First-principles data

| compound | space group | functional | result |
|---|---|---|---|
| Co7Ir | No. 225 | r²SCAN | magnetic moment 14.2 μB/formula unit |
| CoNiGa2 | No. 225 | r²SCAN | total spin moment 1.37 μB/formula unit |